* Ca2Sc3N4 [R-3m]: DFT (r2SCAN) magnetic moment 0.00 μB/formula unit
* Sc$_{3}$Cu$_{4}$Ge$_{4}$ [Immm, orthorhombic]: r2SCAN+rVV10 magnetic moment 0.00 μB/formula unit